Calculations on interstitial F in amorphous La2Hf2O7 with DFT-HSE06 (remark: this method missed its lab check; a learned potential made the glass) yield a std. dev. over sites, vertical level vs. VBM, 0 → -1 of 0.15 eV. With DFT-HSE06, we obtain for H on O's site in amorphous Si4O5N2 (remark: this method missed its lab check in oxides; a learned potential made the glass; HSE06 spreads holes too much in silica; only 3 of 6 sites gave a value) a std. dev. over sites, vertical level vs. VBM, +1 → 0 of 0.47 eV. Calculations on the point defect O_{i} in amorphous LaSiO (atomic ratio La:Si:O = 18.2:18.2:63.6) with DFT-HSE06 (remark: this method missed its lab check; a learned potential made the glass; only 2 of 6 sites gave a value) yield a std. dev. over sites, vertical level vs. VBM, 0 → +1 of 0.01 eV. With DFT-HSE06, we obtain for the point defect P_{O} in amorphous ZrAlO (atomic ratio Zr:Al:O = 18.2:18.2:63.6) (remark: this method missed its lab check; a learned potential made the glass; only 2 of 6 sites gave a value) a std. dev. over sites, vertical level vs. VBM, +1 → 0 of 0.11 eV. With DFT-HSE06, we obtain for the point defect Ti_{W} in amorphous WO (atomic ratio W:O = 25:75) (remark: this method missed its lab check; a learned potential made the glass; only 2 of 6 sites gave a value) a std. dev. over sites, vertical level vs. VBM, -2 → -1 of 0.03 eV. With DFT-HSE06, we obtain for the point defect V_{O} in amorphous YO (atomic ratio Y:O = 40:60) (remark: this method missed its lab check; a learned potential made the glass; often inside a band) a std. dev. over sites, vertical level vs. VBM, +1 → 0 of 0.34 eV. With DFT-HSE06, we obtain for the point defect F_{O} in amorphous LaAlO (atomic ratio La:Al:O = 20:20:60) (remark: this method missed its lab check; a learned potential made the glass; only 3 of 6 sites gave a value) a std. dev. over sites, vertical level vs. VBM, -1 → 0 of 0.41 eV.